Formula, Symmetry, Functional, Result
AlSbSiSe, "P3m1, No. 156", PBEsol+D3(BJ), unit cell volume (4 atoms) 99.92 Å³; volume per atom 24.98 Å³
TaNbMo2 intermetallic, "Pmmm, No. 47", DFT (PBEsol), volume of the unit cell 65.25 Å³; number of formula units Z 1